First-principles data

CrZrSnO6 (space group P42nm) | r2SCAN+U | vibrational entropy (50 K) 7.2 J/(mol K) | vibrational entropy (100 K) 32.4 J/(mol K) | vibrational entropy (200 K) 99.0 J/(mol K) | vibrational entropy (298 K) 158.4 J/(mol K) | vibrational entropy (600 K) 292.5 J/(mol K) | vibrational entropy (1000 K) 401.4 J/(mol K)
MnThSe$_3$ (space group Cmcm, #63) | r2SCAN | isochoric heat capacity (50 K) 52.0 J/(mol K) | isochoric heat capacity (100 K) 94.5 J/(mol K) | isochoric heat capacity (200 K) 115.5 J/(mol K) | isochoric heat capacity (298 K) 120.5 J/(mol K) | isochoric heat capacity (600 K) 123.5 J/(mol K) | isochoric heat capacity (1000 K) 124.5 J/(mol K)
Sc$_3$Mo$_2$Si$_3$ (space group P6$_3$/mcm, #193) | r2SCAN | energy above hull 21 meV/atom | cohesive energy 5.37 eV/atom | states at Fermi level 0.46 per eV per atom | unenhanced Sommerfeld coefficient 8.56 mJ/(mol K²) | density 5.07 g/cm³
HfTiZn2 (space group P4mm) | PBEsol+DMFT | electronic heat capacity coefficient γ 9.980 mJ/(mol K²)
Rb$_4$KMg$_3$F$_{12}$ (space group Im$\bar{3}$m, #229) | r2SCAN | energy above hull 74 meV/atom | cohesive energy 4.17 eV/atom | states at Fermi level 0.66 per eV per atom | unenhanced Sommerfeld coefficient 31.4 mJ/(mol K²) | density 3.66 g/cm³
Ta$_3$TiCr$_2$Pt$_2$ (space group I4mm, #107) | PBEsol+DMFT | electronic heat capacity coefficient γ 15.088 mJ/(mol K²)
CuSn with 2 of 10 Cu atoms replaced by Au and 2 of 10 Sn atoms by Al | r2SCAN | volume change on forming from the elements -1.92 % | heat of formation -0.0924 eV/atom | energy above competing phases 0.052 eV/atom
Ca2RhPd3Ge4 (space group P-4m2) | r2SCAN | energy above hull 40 meV/atom | cohesive energy 4.47 eV/atom | states at Fermi level 0.42 per eV per atom | unenhanced Sommerfeld coefficient 10.0 mJ/(mol K²) | density 7.16 g/cm³
Zr$_6$C$_3$N$_2$ (space group C2/m, #12) | r2SCAN | isochoric heat capacity (50 K) 21 J/(mol K) | isochoric heat capacity (100 K) 82 J/(mol K) | isochoric heat capacity (200 K) 169 J/(mol K) | isochoric heat capacity (298 K) 213 J/(mol K) | isochoric heat capacity (600 K) 256 J/(mol K) | isochoric heat capacity (1000 K) 267 J/(mol K)
Cr3Si-type Nb$_3$Pt | r2SCAN | isochoric heat capacity (50 K) 36.4 J/(mol K) | isochoric heat capacity (100 K) 71.2 J/(mol K) | isochoric heat capacity (200 K) 90.8 J/(mol K) | isochoric heat capacity (298 K) 95.6 J/(mol K) | isochoric heat capacity (600 K) 98.8 J/(mol K) | isochoric heat capacity (1000 K) 99.2 J/(mol K)
TiNi$_9$Ge$_2$ (space group P4/mmm, #123) | r2SCAN | energy above hull 2 meV/atom | cohesive energy 4.84 eV/atom | states at Fermi level 0.44 per eV per atom | unenhanced Sommerfeld coefficient 12.4 mJ/(mol K²) | density 8.96 g/cm³
CaZn (space group Cmcm) | r2SCAN | specific heat at 300 K 0.480 J/(g K) | electrons part of heat capacity 1.0 J/(mol K)
Ti2MnRh2CuGa2 (space group P-4m2) | r2SCAN | energy above hull 43 meV/atom | cohesive energy 4.72 eV/atom | states at Fermi level 0.31 per eV per atom | unenhanced Sommerfeld coefficient 5.84 mJ/(mol K²) | density 8.63 g/cm³
La$_8$GeTe$_4$S$_3$ (space group R$\bar{3}$m, #166) | r2SCAN+rVV10 | energy above hull 15 meV/atom | cohesive energy 5.57 eV/atom | states at Fermi level 0.47 per eV per atom | unenhanced Sommerfeld coefficient 17.8 mJ/(mol K²) | density 6.18 g/cm³ | formation energy with spin-orbit coupling -1.996 eV/atom
NH$_4$ReCl$_6$ (space group C2/c, #15) | r2SCAN+rVV10 | energy above hull 1 meV/atom | cohesive energy 3.31 eV/atom | states at Fermi level 0.32 per eV per atom | unenhanced Sommerfeld coefficient 9.0 mJ/(mol K²) | density 3.43 g/cm³ | formation energy with spin-orbit coupling -0.808 eV/atom
LiNb$_2$O$_5$ (space group Cmcm, #63) | r2SCAN | isochoric heat capacity (50 K) 17.6 J/(mol K) | isochoric heat capacity (100 K) 57.6 J/(mol K) | isochoric heat capacity (200 K) 120.0 J/(mol K) | isochoric heat capacity (298 K) 152.0 J/(mol K) | isochoric heat capacity (600 K) 184.8 J/(mol K) | isochoric heat capacity (1000 K) 193.6 J/(mol K)
ordered W$_{0.25}$Mo$_{0.75}$ (space group Cmmm, #65) | PBEsol+DMFT | electronic heat capacity coefficient γ 1.385 mJ/(mol K²)
VFeAl (space group Imma, #74), double counting: fixed, bands: r2scan, kelvin: 600 | r2SCAN+DMFT at 600 K with a fixed double counting | magnetic ions' share of the states at the poorer edge of the gap by DMFT, taken as 0 if there is no gap or a wide band sets it 0.00 % | electronic heat capacity coefficient by DMFT 21.6 mJ/(mol K²)
Ce$_2$UPu$_3$N$_6$ (space group C2/m, #12) | r2SCAN | energy above hull 0.0 meV/atom | cohesive energy 5.96 eV/atom | states at Fermi level 0.63 per eV per atom | unenhanced Sommerfeld coefficient 17.9 mJ/(mol K²) | density 11.87 g/cm³ | formation energy with spin-orbit coupling -1.655 eV/atom
PtAu$_2$Al$_6$ (space group Immm, #71) | r2SCAN, harmonic, at constant volume | harmonic heat capacity at 298 K by r2SCAN 204.3 J/(mol K)
CuSbAs2 (space group I-42d) | r2SCAN+rVV10 | energy above hull 67 meV/atom | cohesive energy 3.20 eV/atom | states at Fermi level 0.09 per eV per atom | unenhanced Sommerfeld coefficient 0.84 mJ/(mol K²) | density 5.83 g/cm³ | formation energy with spin-orbit coupling 0.062 eV/atom
Mg$_2$CrB$_6$ (space group Pbam, #55) | r2SCAN | energy above hull 0.0 meV/atom | cohesive energy 5.15 eV/atom | states at Fermi level 0.08 per eV per atom | unenhanced Sommerfeld coefficient 1.80 mJ/(mol K²) | density 3.32 g/cm³
CaAu5 (space group F-43m) | r2SCAN | energy above hull 1 meV/atom | cohesive energy 3.64 eV/atom | states at Fermi level 0.25 per eV per atom | unenhanced Sommerfeld coefficient 3.48 mJ/(mol K²) | density 14.38 g/cm³ | formation energy with spin-orbit coupling -0.443 eV/atom
Ti$_2$WC$_2$ (space group R3m, #160) | PBEsol+DMFT | electronic heat capacity coefficient γ 3.505 mJ/(mol K²)
YRh$_2$GaGe (space group P4/nmm, #129) | PBEsol+DMFT | electronic heat capacity coefficient γ 7.540 mJ/(mol K²)
Ca2PtZn (space group P4/mmm) | r2SCAN | energy above hull 117 meV/atom | cohesive energy 3.42 eV/atom | states at Fermi level 0.50 per eV per atom | unenhanced Sommerfeld coefficient 4.68 mJ/(mol K²) | density 6.30 g/cm³ | formation energy with spin-orbit coupling -0.562 eV/atom
76.8ZnO-8.1Ga$_2$O$_3$-15.1WO$_3$ glass (mol%) | r2SCAN+rVV10 (remark: a learned potential made the glass) | vibrational entropy at 300 K 2.74 k_B per atom | zero-point energy 63.6 meV/atom
RbBiF6 (space group R-3) | r2SCAN | isochoric heat capacity (50 K) 65.6 J/(mol K) | isochoric heat capacity (100 K) 110.4 J/(mol K) | isochoric heat capacity (200 K) 152.8 J/(mol K) | isochoric heat capacity (298 K) 172.8 J/(mol K) | isochoric heat capacity (600 K) 191.2 J/(mol K) | isochoric heat capacity (1000 K) 196.8 J/(mol K)
Ca$_2$Ag$_3$Zn$_4$ (space group Fmmm, #69) | r2SCAN | energy above hull 96 meV/atom | cohesive energy 2.24 eV/atom | states at Fermi level 0.41 per eV per atom | unenhanced Sommerfeld coefficient 8.82 mJ/(mol K²) | density 6.21 g/cm³
Hf$_2$MnZn (space group P4/mmm, #123) | r2SCAN | energy above hull 50 meV/atom | cohesive energy 4.52 eV/atom | states at Fermi level 0.48 per eV per atom | unenhanced Sommerfeld coefficient 4.56 mJ/(mol K²) | density 11.83 g/cm³ | formation energy with spin-orbit coupling -0.166 eV/atom
Ca$_4$IrPt (space group C2/c, #15) | r2SCAN | energy above hull 12 meV/atom | cohesive energy 4.11 eV/atom | states at Fermi level 0.41 per eV per atom | unenhanced Sommerfeld coefficient 5.82 mJ/(mol K²) | density 5.68 g/cm³ | formation energy with spin-orbit coupling -0.556 eV/atom
Hf$_2$CoRh (space group Fm$\bar{3}$m, #225) | r2SCAN | energy above hull 57 meV/atom | cohesive energy 6.34 eV/atom | states at Fermi level 0.52 per eV per atom | unenhanced Sommerfeld coefficient 4.88 mJ/(mol K²) | density 12.9 g/cm³ | formation energy with spin-orbit coupling -0.631 eV/atom